When Mg2CdZn2Se5 (Imm2) is calculated with r²SCAN+rVV10, the ionisation energy of a hydrogen-like donor is 34.7 meV, the donor Bohr radius is 25.0 angstrom and the static relative permittivity ε$_r$ screening a point charge is 8.3.